Calculated properties

At the r²SCAN, from the Fermi surface level, ScSe in P63/mmc shows an average plasma frequency ω_p of 3.63 eV.
According to r²SCAN+DMFT at 600 K, BaNi4O8 in R-3m has a minimum of the magnetic-ion character at the VBM and at the CBM (DMFT, 0 if gapless or if the gap is set by a wide band) of 0.00 %.
According to r²SCAN+rVV10, RbAg2TaSe4 in I222 has a mass density of 5.84 g cm⁻³, an energy above the lowest-energy combination of other phases of 69 meV atom⁻¹ and a cohesive energy of 3.99 eV per atom.
At the DFT (r2SCAN) level, Sc2ZrAu6 in C2/m shows a Zr quadrupolar coupling constant C_Q (absolute value) of 10.4 MHz and a highest nuclear quadrupole resonance frequency of zirconium of 2.78 MHz.
According to HSE06 + SOC, CaBi2Te4 in R-3m has an intrinsic σ/τ at 300 K of 0.038 ×10¹⁸ per Ω m s, an intrinsic σ/τ at 600 K of 0.46 ×10¹⁸ per Ω m s and an intrinsic σ/τ at 900 K of 1.3 ×10¹⁸ per Ω m s.
At the r²SCAN+rVV10 level, CaMgTe2 in R-3m (T = 300 K) shows a frequency ω at which the normalized cumulative κ_L of 100 nm grains reaches 50% of 62 cm⁻¹ and a frequency ω at which the normalized cumulative κ_L of 100 nm grains reaches 90% of 108 cm⁻¹.
At the r²SCAN+rVV10 level, AsSeI in P21/c (T = 600 K) shows a κ_L along b of 0.93 W/m-K.
According to DFT (r2SCAN), Ba3PbO4 in C2/m has a modulus of elasticity in shear of 25.9 GPa, an elastic modulus of 67.6 GPa, a Poisson ratio (ν) of 0.31, a mass density of 6.81 g cm⁻³, a bulk modulus −V(∂P/∂V) of 56.9 GPa and a universal anisotropy index (5G_V/G_R + K_V/K_R − 6) of 0.13.
According to DFT (r2SCAN), Na3HoSc2Se6 in C2/m (remark: 4f levels left out) has a distance to the convex hull of 5 meV atom⁻¹ and a mass density of 4.65 g cm⁻³.
According to hybrid DFT (HSE06), a S–Nb defect pair (S_{O}–Nb_{Hf}) in monoclinic HfO2 in P21/c (remark: a level of Nb_Hf–S_O may be missing) has a metastable (5+/6+) level relative to the valence band maximum of 0.00 eV, a metastable (5+/6+) level's depth below the conduction band minimum of 5.69 eV, a metastable (4+/5+) level relative to the valence band maximum of 1.92 eV, a metastable (4+/5+) level's depth below the conduction band minimum of 3.77 eV, a metastable (3+/4+) level relative to the valence band maximum of 0.66 eV and a metastable (3+/4+) level's depth below the conduction band minimum of 5.03 eV.
At the r²SCAN with HSE06 band edges level, interstitial H in AgBS2 in R3c (in the growth that favours it most) shows a formation energy in the +1 charge state with the Fermi level at the valence band maximum of 0.33 eV, a formation energy in the 0 charge state with the Fermi level at the valence band maximum of 2.38 eV and a formation energy in the -1 charge state with the Fermi level at the valence band maximum of 2.70 eV.
At the HSE06 + SOC level, electrons as charge carriers in Mg(HSeO3)2 in P21/c shows a thermoelectric power at 300 K and a carrier density of 1e+18 cm⁻³ of -578 uV/K, a thermoelectric power at 300 K and a carrier density of 1e+19 cm⁻³ of -381 uV/K, a thermoelectric power at 300 K and a carrier density of 1e+20 cm⁻³ of -194 uV/K and a thermoelectric power at 300 K and a carrier density of 1e+21 cm⁻³ of -63 uV/K.
According to DFT (r2SCAN), Sr7CaPt2O12 in R32 has a calculated spin-orbit-corrected direct band-gap energy of 2.71 eV.
Experiment gives Ru (P63/mmc) a C11 of 562.6 GPa (hcp, single crystal, 298 K), a C12 of 187.8 GPa (hcp), a C13 of 168 GPa (hexagonal, single crystal, 298 K), a C33 of 640.5 GPa (hexagonal, single crystal, 293 K, ultrasonic) and a C44 of 189.2 GPa (hexagonal, single crystal, 293 K, ultrasonic). According to DFT (r2SCAN), hcp Ru in P63/mmc has an elastic constant C11 of 610 GPa, an elastic constant C12 of 200 GPa, an elastic constant C13 of 188 GPa, an elastic constant C33 of 693 GPa and an elastic constant C44 of 198 GPa.
According to hybrid DFT (HSE06), Rh3In in P63/mmc has an average volume per atom of 14.9 Å^3/atom.
According to DFT (r2SCAN), a random solid solution of GaN0.964As0.036 in P63mc has an average Ga–N bond length of 1.96 Å and an average Ga–As bond length of 2.27 Å.